First-principles data

Calculations on CaTa₂O₃(PO₄)₂ [C2/c, #15] with r2SCAN meta-GGA yield a static εr of 15.3.
With r²SCAN and r²SCAN+rVV10, we obtain for aluminum thiophosphate [P4̄2c, #112] a static εr of 5.5.
With DFT (PBEsol), we obtain for ordered In₀.₄Al₀.₆P [R3m, #160] a static εr of 11.7.
Calculations on tricalcium aluminate [I4/mmm, #139] with r2SCAN meta-GGA yield a static εr of 15.5. In the lab, Ca3Al2O6 (Pa-3) shows a static permittivity of 14.5 (ceramic, microwave frequency, sintered at 1425 C).
Calculations on PbSb₂Te₄ [R3̄m, #166] with r²SCAN and r²SCAN+rVV10 yield a static εr of 156.0.
With r2SCAN meta-GGA, we obtain for half-Heusler ScPtSb a static εr of 18.7.
With r2SCAN meta-GGA, we obtain for stillwellite-type strontium borophosphate a static εr of 8.1.
With DFT (PBEsol), we obtain for LaSb₂O₄Br [P4/mmm, #123] a static εr of 89.6.
Calculations on ScIn₃S₆ [R3, #146] with r2SCAN meta-GGA yield a static εr of 19.9.
With r2SCAN meta-GGA, we obtain for CaZnGeO4 [Cmcm] a static εr of 8.9.
With r2SCAN meta-GGA, we obtain for YCuW₂O₈ [P2/c, #13] a static εr of 20.5.
Calculations on Rb₂CaCl₂I₂ [I4/mmm, #139] (under 3 GPa) with DFT (PBEsol) yield a static εr of 6.4.
Calculations on NaLiCa₂AsP [Pmm2, #25] (1:1 superlattice) with r²SCAN+D3(BJ) yield a static εr of 9.9.
With DFT (PBEsol), we obtain for KNaCdSnS₄ [I4̄, #82] a static εr of 9.7.
With r²SCAN+U, we obtain for Cu₃Co₂AlO₆ [P3̄m1, #164] a static εr of 9.2.
Calculations on YAuO2 [R-3m] with r2SCAN meta-GGA yield a static εr of 11.1.
Calculations on BaGe₆N₈ [Imm2, #44] with r2SCAN meta-GGA yield a static εr of 13.5.
With r2SCAN meta-GGA, we obtain for gallium vanadate [P2/c, #13] a static εr of 34.6.
With r²SCAN and r²SCAN+rVV10, we obtain for ordered ZnTe₀.₇₅Se₀.₂₅ [P4̄3m, #215] a static εr of 10.2.
Calculations on Ag₂VPO₆ [C2/m, #12] (under 4 GPa) with r2SCAN meta-GGA yield a static εr of 14.4.
Calculations on silver dichromate [P1̄, #2] with r2SCAN meta-GGA yield a static εr of 10.1.
With r2SCAN meta-GGA, we obtain for Sm₃SbO₃ [C2/m, #12] a static εr of 25.3.
Calculations on strontium pyroantimonate [Imma, #74] (-2.4% biaxial strain parallel to (001)) with r2SCAN meta-GGA yield a static εr of 13.8.
With r2SCAN meta-GGA, we obtain for TiGeSi2O8 [Immm] a static εr of 19.8.